anti-NiAs-type niobium(III) nitride, isolated Pt solute atom
functional: r2SCAN
ΔH_sol(Pt on Nb site): 3.81 eV
heat of solution of platinum on the niobium sublattice at the solubility limit: 4.24 eV
volume change per Pt atom substituting for Nb: 2.9 Å³